Simulation summary

Q: What does r2SCAN+rVV10 give for LiNp₂Cl₁₁ (#72)?
A: The volume is 32.9 Å³/atom.

Task: estimate the r2SCAN result for BiNb₃O₁₀ (#2).
Answer: volume 12.4 Å³/atom

Q: What does r2SCAN give for SrPd2Zn2 (I4/mmm)?
A: The formation energy is -0.59 eV/atom.

Q: What does r2SCAN+U give for Mg30MnFeO32 (Pmmm)?
A: The formation energy is -2.96 eV/atom.

Q: What does r2SCAN+U give for KMnCl₃ (#62)?
A: The field gradient Vzz (K) is 0.62 ×10²¹ V/m², the field gradient's asymmetry (K) is 0.98, the quadrupole coupling size (K) is 0.901 MHz, the highest NQR line (K) is 0.518 MHz, the field gradient Vzz (Mn) is 0.24 ×10²¹ V/m² and the field gradient's asymmetry (Mn) is 0.56.

Task: estimate the r2SCAN with HSE06 band edges result for YS on a GaN(10-10) substrate (remark: this method failed its lab check).
Answer: electron barrier 0.62 eV and hole barrier 2.53 eV

Q: What does r2SCAN give for ZnGaNO (#29)?
A: The longest distance from Ga to its first shell of neighbours is 1.934 Å.

Q: What does r2SCAN+U give for MgAl₂VO₆ (#1)?
A: The rms displacement at 298 K (V, a) is 0.055 Å, the rms displacement at 298 K (V, b) is 0.054 Å, the rms displacement at 298 K (V, c) is 0.055 Å, the rms displacement at 298 K (O, a) is 0.062 Å, the rms displacement at 298 K (O, b) is 0.063 Å and the rms displacement at 298 K (O, c) is 0.065 Å.

Q: What does HSE06 + spin-orbit coupling give for electrons in CuGaI4 (I-4)?
A: The Seebeck coefficient at 300 K (doping 1e+18 per cm³) is -496 μV/K, the Seebeck coefficient at 300 K (doping 1e+19 per cm³) is -305 μV/K, the Seebeck coefficient at 300 K (doping 1e+20 per cm³) is -158 μV/K and the Seebeck coefficient at 300 K (doping 1e+21 per cm³) is -62 μV/K.

Task: estimate the r2SCAN + spin-orbit coupling result for CaAl₄Se₇ (#31).
Answer: valence spin splitting 3 meV, conduction spin splitting 0.00 meV and conduction spin splitting coefficient α 0.05 eV Å

Task: estimate the r2SCAN+rVV10 result for FrGdCdTe₃ (#63).
Answer: field gradient Vzz (Fr) 9.08 ×10²¹ V/m², field gradient's asymmetry (Fr) 0.11, field gradient Vzz (Gd) 6.65 ×10²¹ V/m², field gradient's asymmetry (Gd) 0.04, quadrupole coupling size (Gd) 204 MHz and highest NQR line (Gd) 102 MHz

Task: estimate the r2SCAN shifted to the HSE06 gap result for Li2NbF6 (P-31m).
Answer: refractive index at 589 nm (across c) 1.57 and refractive index at 589 nm (along c) 1.56

Task: estimate the r2SCAN result for VCrB₄ (#51) (keeping the VWB₄ lattice).
Answer: mean distance to the nearest neighbour 1.937 Å and mean distance from the Cr site to its 12 nearest neighbours 2.346 Å

Q: What does r2SCAN give for Gd2AlGe2 (C2/c)?
A: The resistivity times mean free path along worst axis is 55.4 ×10⁻¹⁶ Ω m² and the spin polarisation of current is -23 %.

Q: What does r2SCAN give for YRhIr2Ga4 (R-3m)?
A: The states at Fermi level with spin-orbit coupling is 0.36 per eV per atom.

Task: estimate the r2SCAN result for Hf₉InAl₂ (#123).
Answer: states at the Fermi level per eV per atom of its element (Hf 5d) 0.85, states at the Fermi level per eV per atom of its element (In 5s) 0.020, states at the Fermi level per eV per atom of its element (In 5p) 0.26 and states at the Fermi level per eV per atom of its element (Al 3p) 0.23